First-principles data

Q: What does DFT (r2SCAN) give for Cd3SeTe2 (space group P3m1, #156)?
A: The cell volume V (6 atoms) is 198.3 Å³.

Task: estimate the EAM (force field) result for AgPd3 (space group Pmm2, #25).
Answer: cell volume V 61.05 Å³, number of atoms in the cell 4 and volume per atom 15.26 Å³

Task: estimate the TPSS result for CaYCdAg (space group F-43m).
Answer: cell volume V 405.1 Å³ and number of formula units Z 4

Task: estimate the HSE03 result for SnIn2S (space group R-3m, #166).
Answer: cell volume V (hexagonal axes, Z = 3) 304.5 Å³

Task: estimate the DFT (r2SCAN) result for Ir2Co3 (space group P2/c, #13).
Answer: cell volume V 250.4 Å³ and number of atoms in the cell 20

Q: What does r²SCAN+D3(BJ) give for WAsI (space group Pm, #6)?
A: The cell volume V (Z = 4) is 282.6 Å³.

Task: estimate the DFT (PBEsol) result for SnGe4Se4Te (space group R3m).
Answer: cell volume V (hexagonal axes) 708.2 Å³ and number of formula units Z 3

Task: estimate the DFT (PBEsol) result for CdBeSeTe (space group P-4m2, #115).
Answer: cell volume V 198.4 Å³ and number of atoms in the cell 8